First-principles data

orthorhombic ordered Ba1.5Sr0.5Ge (Ibam)
functional: r²SCAN + spin-orbit coupling
remark: The undoped crystal's own electrons and holes change the coefficient by 10 μV/K or more up to 10¹⁹ per cm³ at 300 K, up to 10¹⁹ at 600 K and up to 10²⁰ at 900 K, and the second set's often at heavier doping and lower temperature too. Those values, of which some even have their sign reversed, hang on the gap, and on giving electrons and holes the same relaxation time. r2SCAN usually makes a gap too narrow. HSE06 gives these bands a gap of 0.24 eV
undoped carriers of each sign (300 K): 6.8e+17 per cm³
undoped carriers of each sign (600 K): 6.4e+18 per cm³
undoped carriers of each sign (900 K): 2.2e+19 per cm³

orthorhombic Zr2PdAu (Pmc21)
functional: DFT-r2SCAN
states at the Fermi level: 0.91 per eV per atom